{"compound": "orthorhombic MgBa₂AsP", "space_group": "Cmc2₁, no. 36", "method": "DFT-r2SCAN", "powder SHG coefficient [pm/V]": 11.4, "maximum SHG coefficient d for parallel pump and harmonic polarizations [pm/V]": 20.2, "Miller's delta [pm/V]": 0.037}
{"compound": "LaCoN3", "space_group": "P-1", "method": "DFT-r2SCAN", "elastic constant C44 [GPa]": 32.8, "elastic constant C55 [GPa]": 26.6, "elastic constant C66 [GPa]": 33.3, "elastic constant C14 [GPa]": 16.4, "elastic constant C15 [GPa]": 4.1, "elastic constant C16 [GPa]": -2.9}
{"compound": "trigonal HfBaP₂O₈", "space_group": "P-3m1, no. 164", "method": "DFT-PBEsol", "remark": "without LO-TO splitting", "highest Γ-point phonon frequency [cm^-1]": 1187}
{"compound": "orthorhombic Pt₂La₃Ca", "space_group": "Pmc2₁, no. 26", "method": "DFT-r2SCAN", "Ca-3d N(EF) per eV per Ca atom": 0.47, "La-5d N(EF) per eV per La atom": 1.03, "La-4f N(EF) per eV per La atom": 0.11, "Pt-5d N(EF) per eV per Pt atom": 0.15}
{"compound": "a-Zn₀.₈Al₀.₁₁In₀.₀₉O₁.₁", "method": "DFT-r2SCAN", "remark": "a learned potential made the glass", "DC dielectric constant": 11.771}
{"compound": "tetragonal Ti₃₃Ge₂Si₁₃", "space_group": "I422, no. 97", "method": "DFT-r2SCAN", "remark": "the magnetic order is undecided", "maximum magnetic moment on an individual atom [μ_B]": 0.15, "volume magnetization μ0M [T]": 0.00, "spin polarization ratio at the Fermi energy (absolute value) [%]": 0.00, "energy by which FM order is favored over the best competing order [meV per magnetic atom]": 0.0}
{"compound": "orthorhombic Sc₂LuNdO₆", "space_group": "Ibca, no. 73", "method": "Boltzmann equation in the hybrid HSE06", "coherence fraction κC/κL at 300 K (HSE06, BTE) [%]": 23.00, "max-to-min anisotropy ratio of the phonon thermal conductivity at 300 K from HSE06 BTE calculations": 1.31, "lowest directional lattice thermal conductivity at 300 K from the Boltzmann transport equation with HSE06 [W m⁻¹ K⁻¹]": 2.48, "mean ratio of phonon linewidth to phonon frequency at 300 K from the Boltzmann equation with HSE06 force constants [%]": 6.10, "average lattice thermal conductivity at 300 K (HSE06) [W m⁻¹ K⁻¹]": 2.89}
{"compound": "CaLa2Au", "space_group": "P4mm", "method": "DFT-r2SCAN", "N(EF) with SOC [per eV per atom]": 0.90}
{"compound": "Fm-3m BaF2(111) on P63/m Si3N4(10-10)", "method": "r²SCAN+rVV10 with HSE06 band edges", "valence-band offset (BaF₂ minus Si₃N₄) [eV]": -2.88, "conduction-band offset (BaF₂ minus Si₃N₄) [eV]": 0.164}
{"compound": "orthorhombic BaB₄S₇", "space_group": "Pmn2₁, no. 31", "system": "T = 300 K", "method": "DFT-r2SCAN", "phonon frequency below which 50% of the heat is carried [cm^-1]": 47, "phonon frequency below which 90% of the heat is carried [cm^-1]": 295}
{"compound": "a-SiAlOxNy (Si:Al = 95:5, O:N = 63:37)", "method": "r²SCAN+rVV10", "remark": "a learned potential made the glass", "Cahill-Watson-Pohl minimum thermal conductivity at T = 300 K [W m⁻¹ K⁻¹]": 1.3, "Cahill–Pohl κ_min in the high-temperature limit [W m⁻¹ K⁻¹]": 1.6, "P-wave velocity VP [km s⁻¹]": 7.36, "shear-wave velocity VS [km s⁻¹]": 4.34}
{"compound": "triclinic Ti₁₁Ba₂O₂₄", "space_group": "P1, no. 1", "method": "r²SCAN shifted to the HSE06 gap", "long-wavelength index of refraction": 2.20, "ε∞": 4.84, "real refractive index (589 nm)": 2.27, "long-wavelength refractive-index anisotropy": 0.130, "Δn at 589 nm": 0.145, "Abbe number": 22}
{"compound": "monoclinic Gd₄Po₃S₄", "space_group": "C2/m, no. 12", "method": "r²SCAN+rVV10", "S 3p-band center vs. VBM (occupied states) [eV]": -2.62}
{"compound": "triclinic C₁₁H₈AgN₃O₃S", "space_group": "P-1, no. 2", "method": "r²SCAN+rVV10", "volume [Å^3/atom]": 10.4}
{"compound": "ScTa deposited on a-ZrO₂", "method": "DFT-r2SCAN", "remark": "a learned potential made the glass", "Φm of the separated electrode [eV]": 3.21, "work of separation W_sep without relaxation [J/m2]": 4.66}
{"compound": "monoclinic BiYTe₃", "space_group": "P2₁/m, no. 11", "system": "T = 600 K", "method": "r²SCAN+rVV10", "cubic-to-harmonic force ratio in percent at classical thermal displacements": 30, "percentage of the inverse lifetime of heat-carrying phonons due to four-phonon collisions": 14, "wave-like tunneling share of κL in percent": 15}